Task: estimate the MS2 result for cubic potassium niobate.
Answer: volume of the conventional unit cell (5 atoms) 65.58 Å³

Task: estimate the r²SCAN result for orthorhombic SrEuAg2Cu2Ge4 in C222.
Answer: volume of the conventional unit cell 392.7 Å³, number of atoms in the cell 20 and volume per atom 19.63 Å³

Task: estimate the r2SCAN+D4 result for Cu8O2SeS in F-43m.
Answer: unit cell volume 785.1 Å³ and number of formula units Z 4

Q: What does r2SCAN+rVV10 give for Pb7Sb2F20 in C2/m?
A: The volume of the unit cell (58 atoms) is 934.4 Å³ and the volume per atom is 16.11 Å³.